Computed values

* TiW in P21/m: EAM (force field) unit cell volume 67.71 Å³, number of atoms in the cell 4
* AgInGeS4 in I-4: r2SCAN meta-GGA unit cell volume (14 atoms) 329.6 Å³
* ScCuSO in R3m: DFT (PBEsol) unit cell volume (hexagonal axes) 193.3 Å³, number of formula units Z 3
* OsAsP in P212121: r2SCAN meta-GGA unit cell volume 190.6 Å³, number of formula units Z 4
* Sc2FeRh5B2 in P4/mbm: r2SCAN meta-GGA unit cell volume 261.8 Å³, number of atoms in the cell 20
* A-type Y2O3: DFT-LDA unit cell volume (5 atoms) 64.23 Å³, volume per atom 12.85 Å³
* Th2As2O in P21/c: r2SCAN meta-GGA unit cell volume 465.0 Å³, number of formula units Z 4
* Mo2Al2C in P63/mmc: r2SCAN meta-GGA unit cell volume (Z = 2) 144.9 Å³
* YMoC2 in Pnma: r2SCAN meta-GGA unit cell volume (16 atoms) 208.3 Å³
* Co2Ni3Ru3Ge2Si6 in P1: r2SCAN meta-GGA unit cell volume (Z = 1) 192.5 Å³
* CuTaN2 in R-3m: SevenNet-0 (machine-learned potential) unit cell volume (hexagonal axes, Z = 3) 129.7 Å³, volume per atom 10.81 Å³
* cubic CaF2: DFT-LDA unit cell volume (Z = 4) 151.5 Å³